{"compound": "alpha-BaO8P2Zr", "space_group": "C2/m", "method": "r²SCAN", "volume of the unit cell [Å³]": 360.5, "number of formula units Z": 2}
{"compound": "NbPt3S6Se2", "space_group": "P3m1", "method": "HSE06+D3(BJ)", "conventional cell volume [Å³]": 219.2, "number of formula units Z": 1}
{"compound": "Li4MoO5", "space_group": "P-1", "method": "r²SCAN+U", "cell volume V [Å³]": 176.0, "number of formula units Z": 2}
{"compound": "Ba2O5Y2", "space_group": "C2/m", "method": "HSE", "cell volume V [Å³]": 310.7, "number of formula units Z": 2}
{"compound": "Be3Mg3S5Te", "space_group": "P3m1", "method": "HSE", "cell volume V (12 atoms) [Å³]": 236.4}
{"compound": "Au5SiZn4", "space_group": "P4/mmm", "method": "r²SCAN", "unit cell volume (10 atoms) [Å³]": 158.6, "volume per atom [Å³]": 15.86}
{"compound": "Ba4GeSeTe4", "space_group": "R3m", "method": "PW91", "unit cell volume (hexagonal axes) [Å³]": 1166, "number of atoms in the cell": 30}
{"compound": "Hf2S3Se3Ti", "space_group": "Cm", "method": "rev-vdW-DF2", "unit cell volume [Å³]": 403.5, "number of formula units Z": 2}
{"compound": "Cu3Ru2", "space_group": "P-3m1", "method": "r²SCAN", "volume of the conventional unit cell [Å³]": 250.8, "number of atoms in the cell": 20, "volume per atom [Å³]": 12.54}
{"compound": "Sb3Te4", "space_group": "P63/m", "method": "r²SCAN", "unit cell volume (14 atoms) [Å³]": 496.1}
{"compound": "Ag2GaZn", "space_group": "Fmmm", "method": "GGA-PBEsol", "unit cell volume [Å³]": 252.9, "number of atoms in the cell": 16, "volume per atom [Å³]": 15.80}
{"compound": "Co3Si", "space_group": "Cmcm", "method": "r²SCAN", "unit-cell volume [Å³]": 167.8, "number of formula units Z": 4}
{"compound": "Mn2PV", "space_group": "Fm-3m", "method": "r²SCAN", "conventional cell volume [Å³]": 169.3, "number of formula units Z": 4}
{"compound": "rock salt BiY", "space_group": "Fm-3m", "method": "r²SCAN", "unit cell volume [Å³]": 252.7, "number of formula units Z": 4, "volume per atom [Å³]": 31.58}
{"compound": "Cd2GaNaO4", "space_group": "I-42m", "method": "HSE12", "cell volume [Å³]": 235.2, "number of formula units Z": 2}
{"compound": "TlSe-type InSe2Tl", "method": "GGA-PBE", "volume of the unit cell [Å³]": 482.3, "number of atoms in the cell": 16}